r²SCAN+rVV10 gives Tl2GeO3 in Cmc2_1, No. 36 (at T = 300 K) a force from third-order IFCs as % of that from second-order IFCs at classical thermal displacements of 18, a four-phonon percentage of the total scattering rate of heat-carrying phonons of 19 and a coherences' conductivity κC as a percentage of total lattice thermal conductivity of 15.
r²SCAN+U gives Ba4FeTi2O10 in Cmce (at 300 K) a force from third-order IFCs as % of that from second-order IFCs at classical thermal displacements of 15, a four-phonon percentage of the total scattering rate of heat-carrying phonons of 14 and a coherences' conductivity κC as a percentage of total lattice thermal conductivity of 24.
r²SCAN+U gives V3O2F5 in Immm, No. 71 (at T = 300 K) a force from third-order IFCs as % of that from second-order IFCs at classical thermal displacements of 17, a four-phonon percentage of the total scattering rate of heat-carrying phonons of 11 and a coherences' conductivity κC as a percentage of total lattice thermal conductivity of 3.
r2SCAN predicts that Ba2CaB2O6 in C2/m, No. 12 (at T = 300 K) has a force from third-order IFCs as % of that from second-order IFCs at classical thermal displacements of 14, a four-phonon percentage of the total scattering rate of heat-carrying phonons of 13 and a coherences' conductivity κC as a percentage of total lattice thermal conductivity of 10.
r²SCAN+U predicts that NiMg2O3 in P-3m1, No. 164 (at T = 300 K) has a force from third-order IFCs as % of that from second-order IFCs at classical thermal displacements of 15, a four-phonon percentage of the total scattering rate of heat-carrying phonons of 6 and a coherences' conductivity κC as a percentage of total lattice thermal conductivity of 1.
r2SCAN predicts that Cr2MnSe2S2 in F-43m, No. 216 (at T = 300 K) has a force from third-order IFCs as % of that from second-order IFCs at classical thermal displacements of 17, a four-phonon percentage of the total scattering rate of heat-carrying phonons of 4 and a coherences' conductivity κC as a percentage of total lattice thermal conductivity of 2.